DFT-r2SCAN predicts that orthorhombic ordered TiGe0.5Si1.5 (#20) (600 K) has a median mean free path (MFP) of heat-conducting phonons of 32 nm, a median heat-carrier speed of 4.0 km/s and a median phonon lifetime (heat-carrying modes) of 6.6 ps. DFT-r2SCAN gives TiNiGe half-Heusler (temperature: 300) a maximum directional lattice thermal conductivity at 300 K from the Boltzmann transport equation with r2SCAN of 26.09 W/(m K), an average LTC at 300 K excluding isotope scattering, from r2SCAN Boltzmann transport calculations of 30.18 W/(m K), a τ_4ph⁻¹/τ_tot⁻¹ for heat-carrying modes (r2SCAN-BTE, T = 300 K) of 3.9 %, a phonon mean free path at 50% cumulative lattice thermal conductivity at 300 K (BTE, r2SCAN) of 51.9 nm, a κ_lat along the a axis at 300 K from the phonon Boltzmann equation in r2SCAN of 26.09 W/(m K) and a phonon thermal conductivity along b at 300 K from r²SCAN Boltzmann transport calculations of 26.09 W/(m K). r²SCAN+rVV10 with HSE06 band edges predicts that R-3m Bi2Te2Se(0001) on C2/m Ga4GeO8(20-1) has a valence band offset (Bi2Te2Se relative to Ga4GeO8) of 4.18 eV. r²SCAN+rVV10 predicts that hexagonal WMoTe2Se2 (#187) has an energy above the convex hull of 35 meV per atom, a cohesion energy of 4.56 eV/atom, a crystal density of 8.33 g/cm^3 and a ΔHf (incl. SOC) of -0.409 eV/atom. DFT-HSE06 predicts that tetragonal intermetallic Ru2NiAl3 (#123) (with the lattice vectors of Ru2RhAl3) has a calculated electronic band gap of 0.00 eV. phonons alone in PBEsol, with the spins held in order, at 300 K predicts that trigonal intermetallic Fe2Co2NiAl (#164) has an electron-phonon resistivity ρe-ph at T = 300 K of 6.33 μΩ cm and a phonon-limited electron mean free path at 300 K of 21.6 nm. r²SCAN+rVV10 shifted to the HSE06 gap gives tetragonal ThNAt (#129) a refractive index at 589 nm (E ⊥ c) of 2.64 and a refractive index at 589 nm for light polarized along c of 2.50. DFT-r2SCAN gives rhombohedral intermetallic Rh3Zn4 (#148) an average QTAIM charge of Rh of -0.54 e and an average QTAIM charge of Zn of 0.40 e. DFT-r2SCAN predicts that orthorhombic intermetallic YNbCo (#57) has a volume per atom of 19.6 Å³ per atom. DFT-r2SCAN gives ZnAl2Se3S (P1) (remark: signs depend on the cell's orientation) an ionic contribution to the electro-optic coefficient r41 of 0.26 pm/V, an ionic contribution to the electro-optic coefficient r52 of 0.24 pm/V, an ionic contribution to the electro-optic coefficient r63 of 0.11 pm/V, an ionic contribution to the electro-optic coefficient r51 of -0.08 pm/V, an ionic contribution to the electro-optic coefficient r43 of 0.06 pm/V and an ionic contribution to the electro-optic coefficient r42 of 0.03 pm/V. DFT-r2SCAN predicts that orthorhombic rubidium tantalum tungsten oxide (RbTaWO6) (#46) (300 K) has an intragrain lattice thermal conductivity along a for a grain size of 100 nm of 2.1 W/(m K), a κL along b in a single 100 nm grain of 2.0 W/(m K) and a lattice thermal conductivity along the c axis within a single 100 nm grain of 1.7 W/(m K). DFT-r2SCAN gives Ni4CuZn (Cmmm) an unsigned quadrupole coupling constant (QCC) of Zn of 2.51 MHz and a highest Zn NQR frequency of 0.743 MHz. DFT-r2SCAN gives La4ZnAl (C2/m) a ΔEf of -0.25 eV/atom. DFT-r2SCAN predicts that the orthorhombic intermetallic Au6InSn3(110) surface (#36) (13.9 Å thick) has a density of states within about 0.2 eV of the Fermi energy of 0.344 states/eV per atom. WC gives cubic strontium aluminum niobium oxide (Sr2AlNbO6) (#225) a calculated electronic band gap of 3.11 eV. DFT-r2SCAN gives tetragonal intermetallic Fe3Rh2 (#139) a Vzz at the Rh nucleus of 1.10 ×10²¹ V/m² and an EFG asymmetry parameter η at the Rh site of 0.00. r²SCAN+rVV10 gives orthorhombic yttrium copper tin telluride (YCuSnTe3) (#63) an energy above the convex hull of 49 meV per atom, a cohesion energy of 4.01 eV/atom, a crystal density of 6.44 g/cm^3 and a ΔHf (incl. SOC) of -0.755 eV/atom. DFT-r2SCAN predicts that Pd2As2O7 (C2/m) has a modulus of rigidity of 29.4 GPa, a modulus of elasticity of 75.6 GPa, a Poisson's ratio of 0.29, a crystal density of 5.06 g/cm^3, an inverse volume compressibility of 35.4 GPa and a universal anisotropy of 8.8. DFT-r2SCAN predicts that CuAl (P-6m2) has a ΔEf of -0.14 eV/atom. Experiment gives CuAl (η2, C2/m) a formation enthalpy of -0.207 eV/atom. DFT-r2SCAN predicts that monoclinic intermetallic TaNb3V (#12) has a N(EF) of 1.07 per eV per atom. DFT-r2SCAN gives hexagonal potassium zinc arsenide (KZnAs) (#194) a crystal density of 3.79 g/cm^3, an E_hull (compound itself excluded from the hull) of -103 meV per atom and a cohesion energy of 2.34 eV/atom. r²SCAN+rVV10 with HSE06 band edges predicts that rhombohedral BaSnF6 (01-12) deposited on cubic Ag2O (100) has a valence band offset (BaSnF6 relative to Ag2O) of -4.76 eV and a conduction band offset (BaSnF6 relative to Ag2O) of 1.96 eV. r²SCAN+rVV10 predicts that the 189Os Mössbauer parameters of orthorhombic OsF6 has a δ(Os) relative to the ¹⁸⁹Ir source of -0.86 mm/s. DFT-r2SCAN predicts that monoclinic calcium ruthenium carbide (Ca2Ru2C3) (#14) has a CIELAB lightness of 73, a CIELAB a* of 2, a CIE b* of 1 and a CIELAB chroma of 3.